rhombohedral MgCdSe2 (space group R3m) was studied in RPBE, where its unit cell volume (hexagonal axes) equals 353.0 Å³ and its number of formula units Z equals 3.
Within DFT-r2SCAN, hexagonal VMo3N4 (space group P-6m2) is found to have a unit cell volume of 76.88 Å³, a number of atoms in the cell of 8 and a volume per atom of 9.610 Å³.
Within DFT-r2SCAN, tetragonal Ba4Zr3TiO12 (space group I4mm) is found to have a unit cell volume of 573.6 Å³, a number of formula units Z of 2 and a volume per atom of 14.34 Å³.
Within DFT-HSE06, tetragonal Ag2GaAlTe4 (space group I-4) is found to have a unit cell volume of 493.4 Å³ and a number of atoms in the cell of 16.
Within DFT-PBE, β-Na2S2 (space group P6_3/mmc) is found to have a unit cell volume of 181.8 Å³ and a number of formula units Z of 2.
Within DFT-r2SCAN, rhombohedral Ti2B2C (space group R-3m) is found to have a unit cell volume (hexagonal axes, 15 atoms) of 137.8 Å³.
Within r2SCANh, orthorhombic BaGd2ZnO5 (space group Pnma) is found to have a unit cell volume (Z = 4) of 512.6 Å³ and a volume per atom of 14.24 Å³.
Within r2SCAN+rVV10, orthorhombic RuAs3O7 (space group Cmcm) is found to have a unit cell volume of 550.4 Å³, a number of formula units Z of 4 and a volume per atom of 12.51 Å³.
Within DFT-PBE, rhombohedral FeAg (space group R-3m) is found to have a unit cell volume (hexagonal axes, Z = 3) of 90.78 Å³.
hexagonal AcIr3Zn2 (space group P6/mmm) was studied in DFT-r2SCAN, where its unit cell volume (Z = 1) equals 107.3 Å³.
Within DFT-r2SCAN, tetragonal Nb4CrN5 (space group I4/m) is found to have a unit cell volume (20 atoms) of 208.7 Å³.
Within DFT-r2SCAN, KAg3HgC6N6 (space group P312) (remark: doubtful: it relaxed to a cell whose proportions differ from the given one's by over 8%) is found to have a unit cell volume of 338.6 Å³ and a number of formula units Z of 1.
tetragonal SrPt3B (space group P4mm) was studied in PET-OMat-S (machine-learned potential), where its unit cell volume (Z = 1) equals 84.60 Å³.
Within DFT-r2SCAN, cubic PtZnSb (space group F-43m) is found to have a unit cell volume (12 atoms) of 237.5 Å³.
cubic C (space group Fd-3m) was studied in PET-MAD-S 1.6 (machine-learned potential), where its unit cell volume (8 atoms) equals 44.98 Å³.
monoclinic La2ScInO6 (space group P2_1/c) was studied in DFT-r2SCAN, where its unit cell volume equals 274.1 Å³ and its number of formula units Z equals 2.
Within PET-OMAD-S (machine-learned potential), orthorhombic BaIr2Ga5 (space group Immm) is found to have a unit cell volume of 317.0 Å³ and a number of atoms in the cell of 16.
Within DFT-r2SCAN, CsRbS (space group R-3m) is found to have a unit cell volume (hexagonal axes) of 761.9 Å³ and a number of formula units Z of 6.
Within PBE0-1/3+SOC, orthorhombic CsRbNa2Zr2O6 (space group Amm2) is found to have a unit cell volume of 412.4 Å³ and a number of atoms in the cell of 24.
Within DFT-r2SCAN, tetragonal ZrHgTl6 (space group P4mm) is found to have a unit cell volume of 219.6 Å³ and a number of formula units Z of 1.
Within DFT-r2SCAN, monoclinic CrF2 (space group P2_1/c) is found to have a unit cell volume of 78.18 Å³ and a number of formula units Z of 2.
Within DFT-r2SCAN, tetragonal VFe3Al4 (space group I4/mmm) is found to have a unit cell volume of 425.6 Å³, a number of formula units Z of 4 and a volume per atom of 13.30 Å³.
Within DFT-r2SCAN, tetragonal BaSrAuBi (space group P4/nmm) is found to have a unit cell volume of 271.1 Å³ and a number of atoms in the cell of 8.
Within PET-OMat-S+D3(BJ) (machine-learned potential), orthorhombic In3AlSb4 (space group Amm2) is found to have a unit cell volume of 535.5 Å³ and a number of atoms in the cell of 16.